Q: What does DFT (PBEsol) give for Pb2Si2GeC3 [Amm2, no. 38] (remark: doubtful: the cell and its end members may not have kept one structure)?
A: The alloy formation enthalpy from the Amm2 parent compounds PbSiGe2 and PbSiC2 is 52.12 meV/atom.